PdCuGa2 [#123] was studied in r2SCAN+SOC, where its cell volume equals 55.85 Å³ and its number of atoms in the cell equals 4.
Within PBEsol, Ba3SrTaNbO9 [P3m1] is found to have a cell volume (Z = 1) of 231.9 Å³ and a volume per atom of 15.46 Å³.
MgCdV2O7 [#5] was studied in PBEsol, where its cell volume (22 atoms) equals 286.3 Å³.
Within r²SCAN, LaNi2AsN [#63] is found to have a cell volume (Z = 4) of 291.4 Å³.
Within HSE06, ordered RhPSe0.5S0.5 [#4] is found to have a cell volume (12 atoms) of 185.6 Å³ and a volume per atom of 15.47 Å³.
Hg2SiGeO6 [R-3] was studied in MACE-MPA-0 (machine-learned potential), where its cell volume (hexagonal axes) equals 322.0 Å³ and its number of atoms in the cell equals 30.
L12 VPt3 was studied in PBEsol, where its cell volume equals 57.87 Å³ and its number of atoms in the cell equals 4.
Within PET-OMATPES (a learned potential that was trained on r2SCAN), at its own relaxed structure and not DFT's, Heusler Co2TiGa is found to have a cell volume (Z = 4) of 194.4 Å³ and a volume per atom of 12.15 Å³.
OsBiSb [Pmn21] was studied in vdW-DF-C09, where its cell volume equals 138.3 Å³, its number of formula units Z equals 2 and its volume per atom equals 23.04 Å³.
Within MACE-MPA-0 (machine-learned potential), RbSe3Br [R3m] is found to have a cell volume (hexagonal axes, Z = 3) of 530.5 Å³.
Within HSE06, SrB2C8 [#46] is found to have a cell volume (Z = 4) of 563.2 Å³ and a volume per atom of 12.80 Å³.
Within PBEsol, TlRuCrO6 [#163] (remark: doubtful: the cell isn't fully relaxed) is found to have a cell volume (18 atoms) of 215.4 Å³.
Within HSE06, TiGeO4 [#65] is found to have a cell volume of 117.9 Å³ and a number of atoms in the cell of 12.
Mg3BeS4 [#166] was studied in PBEsol, where its cell volume (hexagonal axes) equals 384.4 Å³ and its number of formula units Z equals 3.
Within r²SCAN, SrSnZr2O6 [#146] is found to have a cell volume (hexagonal axes) of 478.2 Å³ and a number of formula units Z of 3.
YGaO3 [#221] was studied in HSE06, where its cell volume equals 54.56 Å³ and its number of formula units Z equals 1.